Simulation summary

Calculations on positive charge carriers (holes) in potassium tetraperoxotantalate (space group #121) with HSE06 + SOC (remark: The holes are so heavy that they may hop rather than move in bands, which the calculation assumes) yield a Seebeck coefficient at 300 K (doping 1e+18 per cm³) of 736 μV/K, a Seebeck coefficient at 300 K (doping 1e+19 per cm³) of 537 μV/K, a Seebeck coefficient at 300 K (doping 1e+20 per cm³) of 340 μV/K and a Seebeck coefficient at 300 K (doping 1e+21 per cm³) of 150 μV/K. Calculations on electrons in the conduction band of aragonite-type strontium carbonate with HSE06 + SOC yield a Seebeck coefficient at 300 K (doping 1e+18 per cm³) of -487 μV/K, a Seebeck coefficient at 300 K (doping 1e+19 per cm³) of -292 μV/K, a Seebeck coefficient at 300 K (doping 1e+20 per cm³) of -119 μV/K and a Seebeck coefficient at 300 K (doping 1e+21 per cm³) of -29 μV/K. With r2SCAN + SOC, we obtain for positive charge carriers (holes) in C₁₄H₈Ag₂N₈ (space group #2) a Seebeck coefficient at 300 K (doping 1e+18 per cm³) of 702 μV/K, a Seebeck coefficient at 300 K (doping 1e+19 per cm³) of 504 μV/K, a Seebeck coefficient at 300 K (doping 1e+20 per cm³) of 307 μV/K and a Seebeck coefficient at 300 K (doping 1e+21 per cm³) of 119 μV/K. With r2SCAN + SOC, we obtain for positive charge carriers (holes) in AlC₂Zr₃ MAX phase (space group #194) (remark: The undoped crystal's own electrons and holes change the coefficient by 10 μV/K or more up to 10²¹ per cm³ at 300 K, up to 10²¹ at 600 K and up to 10²¹ at 900 K, and the second set's often at heavier doping and lower temperature too. Those values hang on the overlap, and on giving electrons and holes the same relaxation time. r2SCAN can close a real gap. HSE06 gives these bands no gap) a Seebeck coefficient at 300 K (doping 1e+18 per cm³) of 7 μV/K, a Seebeck coefficient at 300 K (doping 1e+19 per cm³) of 7 μV/K, a Seebeck coefficient at 300 K (doping 1e+20 per cm³) of 7 μV/K and a Seebeck coefficient at 300 K (doping 1e+21 per cm³) of 8 μV/K. Calculations on holes in Bi7Ta3O18 (space group C2/m) with HSE yield a Seebeck coefficient at 300 K (doping 1e+18 per cm³) of 600 μV/K, a Seebeck coefficient at 300 K (doping 1e+19 per cm³) of 402 μV/K, a Seebeck coefficient at 300 K (doping 1e+20 per cm³) of 206 μV/K and a Seebeck coefficient at 300 K (doping 1e+21 per cm³) of 34 μV/K. Calculations on electrons in Y2Hf2O5S2 (space group I4/mmm) with r2SCAN + SOC yield a Seebeck coefficient at 300 K (doping 1e+18 per cm³) of -477 μV/K, a Seebeck coefficient at 300 K (doping 1e+19 per cm³) of -280 μV/K, a Seebeck coefficient at 300 K (doping 1e+20 per cm³) of -93 μV/K and a Seebeck coefficient at 300 K (doping 1e+21 per cm³) of -33 μV/K. Calculations on electrons in the conduction band of B₂Ba₂MgS₆ (space group #12) with r2SCAN + SOC yield a Seebeck coefficient at 300 K (doping 1e+18 per cm³) of -531 μV/K, a Seebeck coefficient at 300 K (doping 1e+19 per cm³) of -334 μV/K, a Seebeck coefficient at 300 K (doping 1e+20 per cm³) of -152 μV/K and a Seebeck coefficient at 300 K (doping 1e+21 per cm³) of -32 μV/K. With r2SCAN + SOC, we obtain for electrons in Ba4Zr3S10 (space group I4/mmm) (remark: The undoped crystal's own electrons and holes change the coefficient by 10 μV/K or more up to 10¹⁸ per cm³ at 900 K, and the second set's often at heavier doping and lower temperature too. Those values hang on the gap, and on giving electrons and holes the same relaxation time. r2SCAN usually makes a gap too narrow. HSE06 gives these bands a gap of 1.18 eV) a Seebeck coefficient at 300 K (doping 1e+18 per cm³) of -440 μV/K, a Seebeck coefficient at 300 K (doping 1e+19 per cm³) of -243 μV/K and a Seebeck coefficient at 300 K (doping 1e+20 per cm³) of -66 μV/K.